formula  symmetry  functional  result
Fe2Pt2PdNi2  C2/m  MACE-MPA-0 (machine-learned potential)  cell volume V 188.1 Å³; number of formula units Z 2
TaNbAs2  Imm2  GGA-PBEsol  volume of the conventional unit cell (8 atoms) 137.0 Å³
K2O  P63/mmc  r2SCAN meta-GGA  conventional cell volume 115.7 Å³; number of formula units Z 2
PbMgSe2  P-6m2, #187  rVV10  conventional cell volume (8 atoms) 269.3 Å³; volume per atom 33.66 Å³